Calculated properties

When Pd₃Ni₈Fe in Pm is calculated with DFT (r2SCAN), the states at the Fermi level is 0.92 per eV per atom.
We ran DFT (r2SCAN) on Ga₃AgMg₂ in Fmmm and found that its states at the Fermi level is 0.32 per eV per atom.
We ran DFT (r2SCAN) on Sc₃YAs₄ in Cmmm and found that its states at the Fermi level is 0.10 per eV per atom.
We ran DFT (r2SCAN) on Ga₂In₂Mg₇ in C2/m and found that its states at the Fermi level is 0.32 per eV per atom.
We ran DFT (r2SCAN) on Ti2Se3 in P21/m and found that its states at the Fermi level is 0.40 per eV per atom.
We ran DFT (r2SCAN) on AlCuAu₂ in Cm and found that its states at the Fermi level is 0.25 per eV per atom.
When GaCaP in Pnma is calculated with DFT (r2SCAN), the states at the Fermi level is 0.050 per eV per atom.
We ran DFT (r2SCAN) on InNb₄B₂P in P6̄m2 and found that its states at the Fermi level is 0.23 per eV per atom.
We ran DFT (r2SCAN) on Ag₂CaSr in Pmma and found that its states at the Fermi level is 0.62 per eV per atom.
When LaRuPdSi2 in I-4m2 is calculated with DFT (r2SCAN), the states at the Fermi level is 0.51 per eV per atom.
We ran DFT (r2SCAN) on HfAsTe in Immm and found that its states at the Fermi level is 0.12 per eV per atom.
We ran DFT (r2SCAN) on CuMg₃Sr in Pm3̄m and found that its states at the Fermi level is 0.46 per eV per atom.
When Sn₂CuCoZr₂ in P3m1 is calculated with DFT (r2SCAN), the states at the Fermi level is 0.077 per eV per atom.
When Ag7Zn2InSb2 in Cmmm is calculated with DFT (r2SCAN), the states at the Fermi level is 0.26 per eV per atom.
We ran DFT (r2SCAN) on Y2CoCu3Ga4 in P-4m2 and found that its states at the Fermi level is 0.40 per eV per atom.
When Sc3MgIn2 in C2/m is calculated with DFT (r2SCAN), the states at the Fermi level is 0.69 per eV per atom.
When Ni₂La₂SbAs in P6̄m2 is calculated with DFT (r2SCAN), the states at the Fermi level is 0.38 per eV per atom.
When Al₃PdZr₃Si₂ in P6̄2m is calculated with DFT (r2SCAN), the states at the Fermi level is 0.58 per eV per atom.
When AgSn4Te5 in I4/mmm is calculated with r²SCAN+rVV10, the states at the Fermi level is 0.42 per eV per atom.
We ran DFT (r2SCAN) on PdNbTa in I4mm and found that its states at the Fermi level is 0.85 per eV per atom.
We ran DFT (r2SCAN) on WRh3 in P63/mmc and found that its states at the Fermi level is 0.77 per eV per atom.
We ran DFT (r2SCAN) on SrCaAg4 in Imm2 and found that its states at the Fermi level is 0.36 per eV per atom.
When Ga₉In₂Ca₃ in Immm is calculated with DFT (r2SCAN), the states at the Fermi level is 0.34 per eV per atom.
We ran DFT (r2SCAN) on Rh₂MgSc in Fm3̄m and found that its states at the Fermi level is 0.41 per eV per atom.
When PtNiHf in P4/nmm is calculated with DFT (r2SCAN), the states at the Fermi level is 0.37 per eV per atom.
When GaRh₂Ca in P6₃/mmc is calculated with DFT (r2SCAN), the states at the Fermi level is 0.46 per eV per atom.
We ran DFT (r2SCAN) on Na21Ba14CaN6 in C2/m and found that its states at the Fermi level is 0.45 per eV per atom.
We ran DFT (r2SCAN) on Pb₂Pt in I4/mcm and found that its states at the Fermi level is 0.48 per eV per atom.
When CrHf₆Si₂ in P6̄2m is calculated with DFT (r2SCAN), the states at the Fermi level is 0.69 per eV per atom.
We ran r²SCAN+rVV10 on In2TaF8 in P-1 and found that its states at the Fermi level is 0.15 per eV per atom.
When V₅Si₂P in I4/mcm is calculated with DFT (r2SCAN), the states at the Fermi level is 0.73 per eV per atom.
We ran DFT (r2SCAN) on Ni₄DyP₂ in P4₂/mnm and found that its states at the Fermi level is 0.71 per eV per atom.